DFT results

Crystal & Space group & Method & Remark & Result \\
\hline
Zn2TeS & Pmc2_1 & LDA & - & unit-cell volume 179.7 Å³; number of formula units Z 2; volume per atom 22.46 Å³ \\
GaInPAs & Pmm2 & PET-OMat-S (machine-learned potential) & - & cell volume V (4 atoms) 100.3 Å³ \\
SnGe5 & P63mc & r²SCAN & - & conventional cell volume 297.8 Å³; number of formula units Z 2; volume per atom 24.82 Å³ \\
Al7Mg16Ag8AsTe32 & I-42m & HSEsol & - & cell volume V 4047 Å³; number of atoms in the cell 128; volume per atom 31.62 Å³ \\
TiCo2Ta & P4/mmm & rSCAN & not the ground state; doubtful & cell volume V 55.51 Å³; number of atoms in the cell 4 \\
CdCu2Zr & Fm-3m & SCAN & - & unit cell volume 252.7 Å³; number of formula units Z 4; volume per atom 15.79 Å³ \\
Be2MgTe3 & Cmc2_1 & vdW-DF3-opt2 & - & volume of the conventional unit cell 616.1 Å³; number of atoms in the cell 24 \\
BAl7N8 & Cm & MACE-MPA-0 (machine-learned potential) & - & conventional cell volume (32 atoms) 319.8 Å³ \\
Ta2TiSi6 & C222 & BEEF-vdW & - & volume of the conventional unit cell (18 atoms) 259.3 Å³; volume per atom 14.41 Å³ \\
B2 AuCd & - & RPBE & - & unit-cell volume 40.29 Å³; number of formula units Z 1 \\
WKCsF6 & I-4m2 & LDA & - & unit cell volume 303.5 Å³; number of formula units Z 2 \\
Y2Zn2Se5 & I4/mmm & r2SCAN+rVV10 & - & unit cell volume 468.7 Å³; number of formula units Z 2 \\